| Compound | Symmetry | Functional | Remark | Result |
|---|---|---|---|---|
| SrTi2O5 | Pbam | r2SCAN | - | conventional cell volume 400.6 Å³; number of formula units Z 4 |
| Al3Ag | P-6m2 | PET-MAD-S 1.6 (machine-learned potential) | - | cell volume (Z = 1) 65.05 Å³ |
| K2GaAs2 | P21/c | r2SCAN+rVV10 | - | volume of the conventional unit cell (40 atoms) 1233 Å³ |
| Tl4K3Te4 | Immm | PBEsol | - | unit cell volume 791.1 Å³; number of atoms in the cell 22 |
| WMoSSe3 | P3m1 | rev-vdW-DF2 | - | conventional cell volume 118.9 Å³; number of formula units Z 1 |
| ordered Ba0.5Sr0.5Te | P4/mmm | r2SCAN+rVV10 | - | unit cell volume (4 atoms) 161.1 Å³; volume per atom 40.28 Å³ |
| YNbO4 | I41/amd | r2SCAN | - | unit cell volume 349.7 Å³; number of atoms in the cell 24 |
| NaCaSi4 | R3m | r2SCAN | - | volume of the unit cell (hexagonal axes, 18 atoms) 398.9 Å³ |
| Sn2Pb2S3Se | R-3m | r2SCAN | - | conventional cell volume (hexagonal axes) 630.7 Å³; number of formula units Z 3 |
| Fe3Mn | Pm-3m | PBE | doubtful | unit cell volume 41.90 Å³; number of atoms in the cell 4 |
| Al4Te2SeS | P3m1 | PBE+D3(BJ) | - | unit cell volume 212.8 Å³; number of atoms in the cell 8 |
| ScMgNb | P4/nmm | r2SCAN | - | volume of the unit cell 130.1 Å³; number of formula units Z 2; volume per atom 21.68 Å³ |
| Ga6Mg5 | Cmmm | r2SCAN | - | volume of the conventional unit cell (22 atoms) 432.7 Å³ |
| InCu2Ag | F-43m | PBEsol | - | unit-cell volume (Z = 4) 242.5 Å³; volume per atom 15.16 Å³ |
| Er2Te4O11 | C2/c | r2SCAN | - | unit cell volume 969.0 Å³; number of formula units Z 4 |
| Hg5TeS4 | I-4m2 | r2SCAN+rVV10 | - | volume of the conventional unit cell 545.8 Å³; number of formula units Z 2 |
| AlB5As6 | Amm2 | LDA | - | volume of the unit cell 444.5 Å³; number of formula units Z 2 |
| ZrCu4S4 | I-42m | r2SCAN+rVV10 | - | volume of the unit cell 325.8 Å³; number of formula units Z 2; volume per atom 18.10 Å³ |
| ZrZnCu2S4 | I-42m | LDA | - | cell volume V 301.7 Å³; number of atoms in the cell 16 |
| BiBaSbO6 | P312 | PBEsol | - | conventional cell volume (Z = 1) 148.7 Å³ |
| potassium nickel(IV) periodate | P312 | r2SCAN | - | unit cell volume 129.1 Å³; number of atoms in the cell 9; volume per atom 14.34 Å³ |
| Co7Mo3W2Ti | R3m | PBEsol | - | volume of the conventional unit cell (hexagonal axes) 479.0 Å³; number of formula units Z 3 |
| titanium orthosilicate | P6_3mc | PBEsol | - | cell volume (Z = 2) 247.2 Å³ |
| Cu2Pb4Se3S2 | P-3m1 | r2SCAN | - | cell volume 270.8 Å³; number of formula units Z 1 |
| LaSbTe | P4/nmm | PBEsol | - | cell volume V 179.4 Å³; number of formula units Z 2; volume per atom 29.90 Å³ |
| fluorite-type barium fluoride | - | LDA | - | unit cell volume (Z = 4) 220.8 Å³; volume per atom 18.40 Å³ |
| CrB-type YGe | Cmcm | optB88-vdW | - | unit cell volume 183.4 Å³; number of atoms in the cell 8 |
| Cu3CoTi4 | Pmm2 | PET-OMat-S (machine-learned potential) | - | cell volume V 113.6 Å³; number of formula units Z 1 |
| Cu2CsCl3 | Cmcm | HSE06 | - | cell volume 677.0 Å³; number of formula units Z 4 |
| Tc7MoLi9O32 | Amm2 | r2SCAN | - | unit cell volume 1267 Å³; number of atoms in the cell 98; volume per atom 12.93 Å³ |
| YLaO4 | Cm | MACE-MPA-0+D3(BJ) (machine-learned potential) | - | unit cell volume 170.0 Å³; number of formula units Z 2 |
| TlRbO2 | R-3m | r2SCAN+rVV10 | - | unit-cell volume (hexagonal axes) 199.3 Å³; number of atoms in the cell 12 |